r2SCAN predicts that HgSnSTe in No. 119 (remark: doubtful: two programs disagree under PBEsol) has an extinction coefficient at 589 nm of 3.172.
EV93 gives ordered W0.75Mo0.25O3 in No. 107 (remark: doubtful) an extinction coefficient at 589 nm of 0.595.